V4CP2 in #189 | r2SCAN meta-GGA | net magnetization 0.033 T | degree of spin polarisation at the Fermi energy 8 %